[r²SCAN+D4] BiBr3 (space group No. 58): mean electron mass = 0.85 electron masses
[r²SCAN+D3(BJ)] rock-salt BaS (space group Fm-3m), +0.5% biaxial strain in the (001) plane (remark: doubtful): mean electron mass = 0.43 electron masses
[r2SCAN] YTiSbO6 (space group P312): mean electron mass = 1.22 electron masses
[r2SCAN] CaGaSiN3 (space group Cc): mean electron mass = 0.89 electron masses